Calculated properties

HSE06 + spin-orbit coupling predicts that antiperovskite Sr3PbO has a 300 K conductivity-to-relaxation-time ratio (undoped) of 0.88 ×10¹⁸ per Ω m s, a 600 K conductivity-to-relaxation-time ratio (undoped) of 3.1 ×10¹⁸ per Ω m s and a 900 K conductivity-to-relaxation-time ratio (undoped) of 5.9 ×10¹⁸ per Ω m s. HSE06 + spin-orbit coupling gives Cd2Sn2Sb3As [C2] an undoped electrical conductivity over relaxation time along the best-conducting direction at 300 K of 0.26 ×10¹⁸ per Ω m s, an undoped electrical conductivity over relaxation time along the best-conducting direction at 600 K of 0.91 ×10¹⁸ per Ω m s, an undoped electrical conductivity over relaxation time along the best-conducting direction at 900 K of 1.8 ×10¹⁸ per Ω m s, a σ2/τ (undoped, 300 K) of 0.18 ×10¹⁸ per Ω m s, a σ2/τ (undoped, 600 K) of 0.66 ×10¹⁸ per Ω m s and a σ2/τ (undoped, 900 K) of 1.4 ×10¹⁸ per Ω m s. HSE06 + spin-orbit coupling gives CaPtP [Pmc21] an intrinsic c-axis conductivity normalised by the relaxation time τ at 300 K of 1.0 ×10¹⁸ per Ω m s, an intrinsic c-axis conductivity normalised by the relaxation time τ at 600 K of 2.2 ×10¹⁸ per Ω m s and an intrinsic c-axis conductivity normalised by the relaxation time τ at 900 K of 3.7 ×10¹⁸ per Ω m s. HSE06 + spin-orbit coupling predicts that SbSe [Imm2] has an intrinsic c-axis conductivity normalised by the relaxation time τ at 300 K of 2.1 ×10¹⁸ per Ω m s, an intrinsic c-axis conductivity normalised by the relaxation time τ at 600 K of 7.2 ×10¹⁸ per Ω m s and an intrinsic c-axis conductivity normalised by the relaxation time τ at 900 K of 14 ×10¹⁸ per Ω m s. r²SCAN + spin-orbit coupling gives ordered Ge0.25Si0.75 [P-4m2] (remark: The undoped crystal's own electrons and holes change the coefficient by 10 μV/K or more up to 10¹⁸ per cm³ at 600 K and up to 10¹⁹ at 900 K, and the second set's often at heavier doping and lower temperature too. Those values hang on the gap, and on giving electrons and holes the same relaxation time. r2SCAN usually makes a gap too narrow. HSE06 gives these bands a gap of 0.89 eV) a 300 K conductivity-to-relaxation-time ratio (undoped) of 4.8e-05 ×10¹⁸ per Ω m s, a 600 K conductivity-to-relaxation-time ratio (undoped) of 0.027 ×10¹⁸ per Ω m s and a 900 K conductivity-to-relaxation-time ratio (undoped) of 0.33 ×10¹⁸ per Ω m s. HSE06 + spin-orbit coupling gives Sr3Mg2Cu2Sb4 [P-3m1] an intrinsic a-axis conductivity normalised by the relaxation time τ at 300 K of 2.8e-05 ×10¹⁸ per Ω m s, an intrinsic a-axis conductivity normalised by the relaxation time τ at 600 K of 0.026 ×10¹⁸ per Ω m s, an intrinsic a-axis conductivity normalised by the relaxation time τ at 900 K of 0.31 ×10¹⁸ per Ω m s, an intrinsic c-axis conductivity normalised by the relaxation time τ at 300 K of 2.5e-06 ×10¹⁸ per Ω m s, an intrinsic c-axis conductivity normalised by the relaxation time τ at 600 K of 0.0018 ×10¹⁸ per Ω m s and an intrinsic c-axis conductivity normalised by the relaxation time τ at 900 K of 0.020 ×10¹⁸ per Ω m s. HSE06 + spin-orbit coupling predicts that LaBi3S6 [P21/m] has an undoped electrical conductivity over relaxation time along the best-conducting direction at 900 K of 0.0029 ×10¹⁸ per Ω m s, a σ2/τ (undoped, 900 K) of 0.0023 ×10¹⁸ per Ω m s and a relaxation-time-normalized conductivity at 900 K (undoped, third-highest principal value) of 0.0017 ×10¹⁸ per Ω m s. r²SCAN + spin-orbit coupling gives BaCaMgAsP [Cmc21] (remark: The undoped crystal's own electrons and holes change the coefficient by 10 μV/K or more up to 10¹⁸ per cm³ at 900 K, and the second set's often at heavier doping and lower temperature too. Those values hang on the gap, and on giving electrons and holes the same relaxation time. r2SCAN usually makes a gap too narrow. HSE06 gives these bands a gap of 1.29 eV) an intrinsic a-axis conductivity normalised by the relaxation time τ at 600 K of 0.00026 ×10¹⁸ per Ω m s, an intrinsic a-axis conductivity normalised by the relaxation time τ at 900 K of 0.014 ×10¹⁸ per Ω m s, a conductivity-to-relaxation-time ratio (undoped, b direction, 600 K) of 5.6e-05 ×10¹⁸ per Ω m s, a conductivity-to-relaxation-time ratio (undoped, b direction, 900 K) of 0.0027 ×10¹⁸ per Ω m s, an intrinsic c-axis conductivity normalised by the relaxation time τ at 600 K of 0.00020 ×10¹⁸ per Ω m s and an intrinsic c-axis conductivity normalised by the relaxation time τ at 900 K of 0.010 ×10¹⁸ per Ω m s. HSE06 + spin-orbit coupling predicts that Bi4GeTe6S [P-3m1] has a 300 K conductivity-to-relaxation-time ratio (undoped) of 0.20 ×10¹⁸ per Ω m s, a 600 K conductivity-to-relaxation-time ratio (undoped) of 1.1 ×10¹⁸ per Ω m s and a 900 K conductivity-to-relaxation-time ratio (undoped) of 2.4 ×10¹⁸ per Ω m s. HSE06 + spin-orbit coupling predicts that SbTe [P-3m1] has a 300 K conductivity-to-relaxation-time ratio (undoped) of 4.2 ×10¹⁸ per Ω m s, a 600 K conductivity-to-relaxation-time ratio (undoped) of 5.6 ×10¹⁸ per Ω m s and a 900 K conductivity-to-relaxation-time ratio (undoped) of 7.6 ×10¹⁸ per Ω m s. HSE06 + spin-orbit coupling gives c-zirconium(IV) nitride a 900 K conductivity-to-relaxation-time ratio (undoped) of 0.00061 ×10¹⁸ per Ω m s. r²SCAN + spin-orbit coupling gives YbGa2 [P63/mmc] (remark: The undoped crystal's own electrons and holes change the coefficient by 10 μV/K or more up to 10²¹ per cm³ at 300 K, up to 10²¹ at 600 K and up to 10²¹ at 900 K, and the second set's often at heavier doping and lower temperature too. Those values, of which some even have their sign reversed, hang on the overlap, and on giving electrons and holes the same relaxation time. r2SCAN can close a real gap) an intrinsic a-axis conductivity normalised by the relaxation time τ at 300 K of 100 ×10¹⁸ per Ω m s, an intrinsic a-axis conductivity normalised by the relaxation time τ at 600 K of 170 ×10¹⁸ per Ω m s, an intrinsic a-axis conductivity normalised by the relaxation time τ at 900 K of 230 ×10¹⁸ per Ω m s, an intrinsic c-axis conductivity normalised by the relaxation time τ at 300 K of 30 ×10¹⁸ per Ω m s, an intrinsic c-axis conductivity normalised by the relaxation time τ at 600 K of 43 ×10¹⁸ per Ω m s and an intrinsic c-axis conductivity normalised by the relaxation time τ at 900 K of 57 ×10¹⁸ per Ω m s. r²SCAN + spin-orbit coupling gives Ca4BiNTe [Cmcm] (remark: The undoped crystal's own electrons and holes change the coefficient by 10 μV/K or more up to 10¹⁸ per cm³ at 900 K, and the second set's often at heavier doping and lower temperature too. Those values hang on the gap, and on giving electrons and holes the same relaxation time. r2SCAN usually makes a gap too narrow. HSE06 gives these bands a gap of 0.87 eV) a 300 K conductivity-to-relaxation-time ratio (undoped) of 8.2e-06 ×10¹⁸ per Ω m s, a 600 K conductivity-to-relaxation-time ratio (undoped) of 0.0075 ×10¹⁸ per Ω m s and a 900 K conductivity-to-relaxation-time ratio (undoped) of 0.096 ×10¹⁸ per Ω m s. r²SCAN + spin-orbit coupling gives SrRh2Ge2 [I4/mmm] (remark: The undoped crystal's own electrons and holes change the coefficient by 10 μV/K or more up to 10²¹ per cm³ at 300 K, up to 10²¹ at 600 K and up to 10²¹ at 900 K, and the second set's often at heavier doping and lower temperature too. Those values, of which some even have their sign reversed, hang on the overlap, and on giving electrons and holes the same relaxation time) an intrinsic a-axis conductivity normalised by the relaxation time τ at 300 K of 260 ×10¹⁸ per Ω m s, an intrinsic a-axis conductivity normalised by the relaxation time τ at 600 K of 260 ×10¹⁸ per Ω m s, an intrinsic a-axis conductivity normalised by the relaxation time τ at 900 K of 250 ×10¹⁸ per Ω m s, an intrinsic c-axis conductivity normalised by the relaxation time τ at 300 K of 490 ×10¹⁸ per Ω m s, an intrinsic c-axis conductivity normalised by the relaxation time τ at 600 K of 490 ×10¹⁸ per Ω m s and an intrinsic c-axis conductivity normalised by the relaxation time τ at 900 K of 490 ×10¹⁸ per Ω m s. r²SCAN + spin-orbit coupling gives Ag2SnTeSe2 [Cmc21] (remark: The undoped crystal's own electrons and holes change the coefficient by 10 μV/K or more up to 10¹⁸ per cm³ at 300 K, up to 10¹⁹ at 600 K and up to 10²⁰ at 900 K, and the second set's often at heavier doping and lower temperature too. Those values, of which some even have their sign reversed, hang on the gap, and on giving electrons and holes the same relaxation time. r2SCAN usually makes a gap too narrow. HSE06 gives these bands a gap of 0.63 eV) a 300 K conductivity-to-relaxation-time ratio (undoped) of 0.032 ×10¹⁸ per Ω m s, a 600 K conductivity-to-relaxation-time ratio (undoped) of 0.43 ×10¹⁸ per Ω m s and a 900 K conductivity-to-relaxation-time ratio (undoped) of 1.2 ×10¹⁸ per Ω m s. r²SCAN + spin-orbit coupling predicts that anti-CdI2-type tantalum hemicarbide (remark: The undoped crystal's own electrons and holes change the coefficient by 10 μV/K or more up to 10²¹ per cm³ at 300 K, up to 10²¹ at 600 K and up to 10²¹ at 900 K, and the second set's often at heavier doping and lower temperature too. Those values, of which some even have their sign reversed, hang on the overlap, and on giving electrons and holes the same relaxation time. r2SCAN can close a real gap. HSE06 gives these bands no gap) has an intrinsic a-axis conductivity normalised by the relaxation time τ at 300 K of 160 ×10¹⁸ per Ω m s, an intrinsic a-axis conductivity normalised by the relaxation time τ at 600 K of 170 ×10¹⁸ per Ω m s, an intrinsic a-axis conductivity normalised by the relaxation time τ at 900 K of 170 ×10¹⁸ per Ω m s, an intrinsic c-axis conductivity normalised by the relaxation time τ at 300 K of 220 ×10¹⁸ per Ω m s, an intrinsic c-axis conductivity normalised by the relaxation time τ at 600 K of 220 ×10¹⁸ per Ω m s and an intrinsic c-axis conductivity normalised by the relaxation time τ at 900 K of 220 ×10¹⁸ per Ω m s.